Computed values

At the r²SCAN with spin–orbit coupling level, electrons in Ba3WO6 in Fm-3m shows a highest power factor over relaxation time (300 K) of 13 ×10¹⁰ W/(m K² s), a highest power factor over relaxation time (600 K) of 36 ×10¹⁰ W/(m K² s) and a highest power factor over relaxation time (900 K) of 58 ×10¹⁰ W/(m K² s). At the r²SCAN with spin–orbit coupling level, mobile electrons in triclinic Lu3NbO7 in #2 shows a highest power factor over relaxation time (300 K) of 9.4 ×10¹⁰ W/(m K² s), a highest power factor over relaxation time (600 K) of 18 ×10¹⁰ W/(m K² s) and a highest power factor over relaxation time (900 K) of 25 ×10¹⁰ W/(m K² s). At the r²SCAN with spin–orbit coupling level, mobile electrons in rhombohedral Zn3GaB6PO12 in #160 shows a highest power factor over relaxation time (with a coefficient of at least 100 microvolt per K, 600 K) of 8.3 ×10¹⁰ W/(m K² s). According to DFT-HSE06, mobile electrons in tetragonal TmAgTe2 in #113 has a highest power factor over relaxation time (300 K) of 10 ×10¹⁰ W/(m K² s), a highest power factor over relaxation time (600 K) of 37 ×10¹⁰ W/(m K² s) and a highest power factor over relaxation time (900 K) of 70 ×10¹⁰ W/(m K² s). According to r²SCAN with spin–orbit coupling, hole transport in orthorhombic Sr2MgSbAs in #36 has a highest power factor over relaxation time (300 K) of 5.4 ×10¹⁰ W/(m K² s), a highest power factor over relaxation time (600 K) of 14 ×10¹⁰ W/(m K² s) and a highest power factor over relaxation time (900 K) of 24 ×10¹⁰ W/(m K² s). At the HSE06 with spin–orbit coupling level, electrons in SnBrCl in Pnma shows a highest power factor over relaxation time (300 K) of 11 ×10¹⁰ W/(m K² s), a highest power factor over relaxation time (600 K) of 23 ×10¹⁰ W/(m K² s) and a highest power factor over relaxation time (900 K) of 34 ×10¹⁰ W/(m K² s). At the r²SCAN with spin–orbit coupling level, mobile electrons in tetragonal ordered Mg0.2Cd0.8Se in #82 shows a highest power factor over relaxation time (300 K) of 1.4 ×10¹⁰ W/(m K² s), a highest power factor over relaxation time (600 K) of 4.0 ×10¹⁰ W/(m K² s) and a highest power factor over relaxation time (900 K) of 7.1 ×10¹⁰ W/(m K² s). According to r²SCAN with spin–orbit coupling, hole transport in tetragonal Tl2HgGeTe4 in #121 (remark: The undoped crystal's own electrons and holes change the coefficient by 10 μV/K or more up to 10¹⁹ per cm³ at 300 K, up to 10²⁰ at 600 K and up to 10²⁰ at 900 K, and the second set's often at heavier doping and lower temperature too. Those values, of which some even have their sign reversed, hang on the gap, and on giving electrons and holes the same relaxation time. r2SCAN usually makes a gap too narrow. HSE06 gives these bands a gap of 0.32 eV) has a highest power factor over relaxation time (300 K) of 5.3 ×10¹⁰ W/(m K² s), a highest power factor over relaxation time (600 K) of 13 ×10¹⁰ W/(m K² s) and a highest power factor over relaxation time (900 K) of 22 ×10¹⁰ W/(m K² s). According to r²SCAN with spin–orbit coupling, hole transport in monoclinic Y2Te4O11 in #15 has a highest power factor over relaxation time (300 K) of 6.8 ×10¹⁰ W/(m K² s), a highest power factor over relaxation time (600 K) of 9.2 ×10¹⁰ W/(m K² s) and a highest power factor over relaxation time (900 K) of 11 ×10¹⁰ W/(m K² s). According to HSE06 with spin–orbit coupling, holes in ZnGa2Te3Se in P1 has a highest power factor over relaxation time (with a coefficient of at least 100 microvolt per K, 300 K) of 4.1 ×10¹⁰ W/(m K² s) and a highest power factor over relaxation time (with a coefficient of at least 100 microvolt per K, 600 K) of 20 ×10¹⁰ W/(m K² s). According to r²SCAN with spin–orbit coupling, mobile electrons in rhombohedral Sc2(CN2)3 in #167 has a highest power factor over relaxation time (300 K) of 30 ×10¹⁰ W/(m K² s), a highest power factor over relaxation time (600 K) of 35 ×10¹⁰ W/(m K² s) and a highest power factor over relaxation time (900 K) of 39 ×10¹⁰ W/(m K² s). According to HSE06 with spin–orbit coupling, hole transport in monoclinic Cu2CdGeTe2S2 in #5 has a highest power factor over relaxation time (with a coefficient of at least 100 microvolt per K, 300 K) of 5.8 ×10¹⁰ W/(m K² s).